Simulation summary

cubic MgHfCu4 (space group F-43m) by MS0 -> volume of the unit cell 331.9 Å³, number of atoms in the cell 24, volume per atom 13.83 Å³
orthorhombic In2O3 (space group Pna21) by r²SCAN+rVV10 -> conventional cell volume (40 atoms) 534.8 Å³
SrBa2PbTeSe3 (space group Pm) by vdW-DF3-opt1 -> cell volume V (8 atoms) 271.3 Å³, volume per atom 33.91 Å³
galena (PbS) (space group Fm-3m) by optB86b-vdW -> unit-cell volume (Z = 4) 211.3 Å³
tetragonal MgSc3Pt2 (space group P4/mmm) by PBEsol -> cell volume V 112.8 Å³, number of atoms in the cell 6, volume per atom 18.79 Å³
orthorhombic MgHg2Zn2Te5 (space group C222) by PET-OMat-S (machine-learned potential) -> cell volume 1335 Å³, number of formula units Z 4, volume per atom 33.39 Å³
tetragonal Sr2AgInO4 (space group P4/mmm) by PW91 -> unit cell volume (8 atoms) 144.4 Å³
rhombohedral BaIrNiZn (space group R3m) by HSE06 -> conventional cell volume (hexagonal axes) 262.6 Å³, number of formula units Z 3
cubic AuCdSb (space group P213) by PBEsol -> volume of the unit cell 286.4 Å³, number of formula units Z 4, volume per atom 23.87 Å³
Ta2NbCN2 (space group Cm) by vdW-DF -> unit cell volume (Z = 4) 291.0 Å³
tetragonal HgBe4S5 (space group I-4) by PBEsol -> unit cell volume (Z = 2) 318.4 Å³
tetragonal Al3NbMo4 (space group P4/mmm) by PET-OMat-S (machine-learned potential) -> unit-cell volume 127.3 Å³, number of atoms in the cell 8
RbKS (space group Pnma) by r²SCAN -> conventional cell volume 390.0 Å³, number of formula units Z 4, volume per atom 32.50 Å³
tetragonal SrRuO4 (space group I41/a) by r²SCAN+U -> volume of the unit cell (24 atoms) 349.9 Å³
cubic BaSrGe2O6 (space group Fm-3m) by HSE12 -> volume of the conventional unit cell (40 atoms) 453.3 Å³
tetragonal perovskite BaZrS3 by N12 -> cell volume 480.9 Å³, number of formula units Z 4, volume per atom 24.04 Å³
triclinic Na4Cu2TiGeO8 (space group P-1) by r²SCAN+U -> unit cell volume (16 atoms) 167.0 Å³
Na2MnZnSb2 (space group P-4m2) by PBE -> unit-cell volume 147.0 Å³, number of atoms in the cell 6
half-Heusler HoPdBi by PBE -> volume of the unit cell 301.6 Å³, number of atoms in the cell 12, volume per atom 25.13 Å³
RuRhAl2 (space group Fm-3m) by PBE -> cell volume V 215.5 Å³, number of formula units Z 4, volume per atom 13.47 Å³
tetragonal NaAg2AsO4 (space group I-42m) by MACE-MPA-0 (machine-learned potential) -> conventional cell volume 258.3 Å³, number of formula units Z 2
tetragonal Nb5Re4Ir9Pd2 (space group P4/mmm) by r²SCAN -> unit cell volume 301.2 Å³, number of formula units Z 1
tetragonal NaPb2LaSe4 (space group I4/mmm) by HSE06 -> volume of the conventional unit cell 460.5 Å³, number of formula units Z 2
tetragonal Ga2Se3 (space group I41md) by r²SCANh -> cell volume V 560.6 Å³, number of formula units Z 4